Q: What does r2SCAN+U give for Ba2NiRhO6 in Fm-3m?
A: The EFG Vzz (Ba) is 0.69 ×10²¹ V/m², the EFG asymmetry parameter η at the Ba site is 0.00, the Ba quadrupolar coupling magnitude is 3.93 MHz, the highest pure quadrupole resonance frequency of barium is 1.96 MHz, the EFG Vzz (Ni) is -0.12 ×10²¹ V/m² and the EFG asymmetry parameter η at the Ni site is 0.00.

Q: What does r2SCAN+U+rVV10 give for C3H7MnNO6 in Pna21?
A: The Mn quadrupolar coupling magnitude is 10.9 MHz and the highest pure quadrupole resonance frequency of manganese is 3.06 MHz.

Task: estimate the r2SCAN+rVV10 result for the lead mercury chloride Pb6HgCl12 in R-3, No. 148.
Answer: formation energy -1.28 eV atom⁻¹

Q: What does HSE06 give for Al vacancy in AlVO4 in C2/m (remark: further charges may be stable)?
A: The triple donor level (+3/+2) above Ev is 1.07 eV and the triple donor level (+3/+2) below Ec is 2.80 eV.

Task: estimate the HSE06, on the structure from r2SCAN result for YMnNbO6 in Cm.
Answer: electronic part of the relative permittivity (εel) 4.87

Q: What does r2SCAN+rVV10 give for Pm-3m RuAl(100) on P-3m1 Ba5Nb4O15(0001)?
A: The smallest cross-interface atomic separation is 2.17 Å and the interfacial dipole is 2.47 eV.

Q: What does r2SCAN give for CaAl2Se2S2 in Cccm?
A: The rms displacement of Se along the a axis at 298 K is 0.092 Å, the RMS atomic displacement (Se, b axis, 298 K) is 0.123 Å, the rms displacement of Se along c at 298 K is 0.096 Å, the rms displacement of S along the a axis at 298 K is 0.095 Å, the RMS atomic displacement (S, b axis, 298 K) is 0.097 Å and the rms displacement of S along c at 298 K is 0.124 Å.

Q: What does r2SCAN give for intermetallic LiNbOsAl in F-43m, No. 216?
A: The interband contribution to ε2 at 0.5 eV is 17, the interband contribution to ε2 at 0.75 eV is 20, the interband contribution to ε2 at 1 eV is 10, the interband contribution to ε2 at 1.25 eV is 11, the interband contribution to ε2 at 1.5 eV is 20 and the interband contribution to ε2 at 2 eV is 17.